Calculated properties

At the DD-r2SCANH with spin-orbit coupling level, HfO₄Pb (space group No. 13) shows a DD-r2SCANH minimum direct gap minus fundamental gap of 0.14 eV.
According to r2SCAN, Ti3Ni3Ge2Si (space group P-62m) has a bulk modulus B0 of 177 GPa.